| formula | space group | method | total magnetic moment [μB per formula unit] |
|---|---|---|---|
| HfIrSiTe6 | P2/m | r2SCAN+rVV10 | 0.00 |